DFT results

- PtCoWTi in Pmmm: MACE-MPA-0 (machine-learned potential) cell volume (4 atoms) 57.36 Å³
- Ni3V in Pmmn: r2SCAN meta-GGA cell volume (8 atoms) 86.87 Å³
- ordered Mg0.2Hg0.8S in I-4m2: MACE-MPA-0 (machine-learned potential) cell volume (20 atoms) 526.6 Å³
- Au2Tl2P2Se6 in C2/m: r2SCAN meta-GGA cell volume 652.3 Å³, number of atoms in the cell 24
- alpha-LiAlO2 in R-3m: PET-MAD-S 1.6 (machine-learned potential) cell volume (hexagonal axes, Z = 3) 95.41 Å³
- GeZr2O6 in I4/mmm: SevenNet-0 (machine-learned potential) cell volume (18 atoms) 194.8 Å³
- WCs2I6 in Fm-3m: DFT-LDA cell volume (36 atoms) 1331 Å³
- Be2Zr in P6/mmm: GGA-PBE cell volume 40.83 Å³, number of formula units Z 1
- Hf4NdN6 in Cmcm: r2SCAN meta-GGA cell volume 560.1 Å³, number of formula units Z 4, volume per atom 12.73 Å³
- NiCoSi4 in P4/mmm: SevenNet-0 (machine-learned potential) cell volume 78.55 Å³, number of formula units Z 1
- GaLiSTe in I212121: r2SCAN+D3(BJ)-ATM cell volume (16 atoms) 384.7 Å³
- Co3IrRu2Ta2 in C2/m: r2SCAN+SOC cell volume 213.2 Å³, number of formula units Z 2
- Mo3Zr3Si2P in P-62m: GGA-PBE cell volume 149.4 Å³, number of formula units Z 1
- Li2ZnMn3O8 in P213: r2SCAN+U cell volume 543.8 Å³, number of atoms in the cell 56
- PtMnZr in P4/nmm: GGA-PBEsol (remark: not the ground state) cell volume 100.3 Å³, number of formula units Z 2
- Bi3SbP4S4 in P1: rVV10 cell volume (Z = 1) 327.6 Å³, volume per atom 27.30 Å³
- MnCuCl3 in R-3: r2SCAN+U+rVV10 cell volume (hexagonal axes) 625.5 Å³, number of atoms in the cell 30, volume per atom 20.85 Å³
- Zr2BaSi2O in Pmmn: r2SCAN meta-GGA cell volume (12 atoms) 225.4 Å³
- La2VAlO6 in P4/mmm: GGA-PBEsol cell volume 111.3 Å³, number of atoms in the cell 10
- In2Pd2AgNi in P3m1: r2SCAN meta-GGA cell volume (6 atoms) 97.28 Å³
- GaRhIrTi in F-43m: WC cell volume (16 atoms) 227.1 Å³
- CuLiS in P63/mmc: WC cell volume (6 atoms) 86.31 Å³, volume per atom 14.38 Å³
- Cu4La4O4Se3S in P4mm: r2SCAN meta-GGA cell volume 285.6 Å³, number of formula units Z 1
- Bi3Sm in Pm-3m: r2SCAN+rVV10 cell volume 120.0 Å³, number of atoms in the cell 4
- Al2ZnCl8 in C2/m: r2SCAN+rVV10 cell volume (Z = 2) 554.2 Å³
- β-AuTi3: r2SCAN+D4 cell volume 130.9 Å³, number of atoms in the cell 8, volume per atom 16.36 Å³
- Pt2Zn in P2/m: r2SCAN meta-GGA cell volume 87.42 Å³, number of atoms in the cell 6
- Hf2As in P4/nmm: GGA-PBEsol cell volume 111.7 Å³, number of formula units Z 2
- 1:2 ordered perovskite barium magnesium niobium oxide: GGA-PBE cell volume (15 atoms) 210.0 Å³
- BiSn2Ga in I-42d: r2SCAN+rVV10 cell volume 534.1 Å³, number of atoms in the cell 16
- Ge2Bi2S2Te3 in R3m: rVV10 cell volume (hexagonal axes) 809.7 Å³, number of formula units Z 3
- MgPbSe2 in C2/m: r2SCAN meta-GGA cell volume 401.2 Å³, number of formula units Z 4, volume per atom 25.07 Å³